{"formula": "C15 ZrMo2", "sg": "Fd-3m", "case": "+1.2% biaxial strain in the (001) plane", "xc": "PBEsol", "density of states within about 0.2 eV of the Fermi energy [states/eV per atom]": 0.553, "Drude plasma energy ħω_p averaged over directions [eV]": 5.071, "Drude ħω_p (ab-plane component) [eV]": 5.105, "c-axis Drude plasma frequency [eV]": 5.002, "orientation-averaged ρλ product [10⁻¹⁶ Ω m²]": 11.58, "ρ0λ within the basal plane [10⁻¹⁶ Ω m²]": 11.47}
{"formula": "L11 PtCu", "sg": "R-3m", "case": "+1.5% uniaxial strain along [0001]", "xc": "SevenNet-0 (machine-learned potential)", "remark": "without LO-TO splitting", "highest Γ-point phonon frequency [1/cm]": 226}